Computed values

At the r2SCAN level, La3GeN [Pm-3m] shows a formation energy from the elements of -1.07 eV/atom. At the r2SCAN level, Sr3Zn [P4/mmm] shows a formation energy from the elements of -0.08 eV/atom. At the PET-OMat-S (machine-learned potential) level, TaVNi$_{6}$ [P2$_{1}$/m] (2/2 SL) shows a formation energy from the elements of -0.29 eV/atom. At the r2SCAN level, TiAlRu [Pmma] (2/2 SL) shows a formation energy from the elements of -0.51 eV/atom. According to r2SCAN, Rh$_{2}$GaSn [P4/mmm] has a formation energy from the elements of -0.49 eV/atom. At the r2SCAN level, LiAgGa$_{2}$Se$_{4}$ [I-4] shows a formation energy from the elements of -0.80 eV/atom. According to r²SCAN+U, LaNiInRuO6 [P-1] has a formation energy from the elements of -2.07 eV/atom. According to r2SCAN, VFeNiRu [Pmmm] has a formation energy from the elements of -0.16 eV/atom. According to r2SCAN, SrNiSn$_{3}$ [Pmn2$_{1}$] has a formation energy from the elements of -0.40 eV/atom. At the r2SCAN level, Rb$_{3}$PO$_{4}$ [Pnma] shows a formation energy from the elements of -2.36 eV/atom. According to HSE06, Sc$_{4}$GaC$_{2}$Bi [P-6m2] has a formation energy from the elements of -0.75 eV/atom. According to WC, K$_{5}$LiSb$_{2}$ [R-3m] has a formation energy from the elements of -0.51 eV/atom. At the r²SCAN+D3(BJ) level, LiNb3O8 [C2/c] (remark: doubtful: it includes the strain energy of another functional's geometry) shows a formation energy from the elements of -2.88 eV/atom. At the r²SCAN+rVV10 level, HgIn$_{4}$S$_{6}$ [C2/m] shows a formation energy from the elements of -0.60 eV/atom. According to HSEsol, Cs2KMnF6 [Fm-3m] has a formation energy from the elements of -2.93 eV/atom. At the r2SCAN level, (NH$_{4}$)$_{2}$NaRh(NO$_{2}$)$_{6}$ [Fm-3] shows a formation energy from the elements of -0.54 eV/atom. At the PBEsol level, TaRu$_{2}$ [P-6m2] shows a formation energy from the elements of 0.05 eV/atom. At the r²SCAN+D3(BJ)-ATM level, SrCu3S2O2 [Amm2] shows a formation energy from the elements of -0.87 eV/atom. According to r2SCAN, CuNb2BSe2 [P3m1] has a formation energy from the elements of -0.69 eV/atom. According to r2SCAN, Sc2MgPd9 [P4/mmm] has a formation energy from the elements of -0.73 eV/atom. According to PET-OMat-S+D3(BJ) (machine-learned potential), Ga$_{5}$PAs$_{3}$Sb [R3m] has a formation energy from the elements of -0.24 eV/atom. At the r2SCAN level, ScRh$_{4}$ [I4/m] shows a formation energy from the elements of -0.44 eV/atom. According to RPA@r²SCAN, NaPS$_{2}$ [R3m] has a formation energy from the elements of -0.48 eV/atom. According to r2SCAN, Sc6FeTe2 [P-62m] has a formation energy from the elements of -0.65 eV/atom.